[r2SCAN+rVV10 with HSE06 band edges] P63mc AlN(10-10) on Fm-3m CaO(100): VBO (film relative to the substrate) = 0.93 eV, CBO (film relative to the substrate) = 1.26 eV
[r2SCAN+rVV10 with HSE06 band edges] AlNbO4 (20-1) with a MgF2 (100) overlayer: VBO (film relative to the substrate) = -4.02 eV, CBO (film relative to the substrate) = 0.497 eV